Computed values

## Mg2ZrSn [P4/mmm]
DFT-r2SCAN results
B0: 74 GPa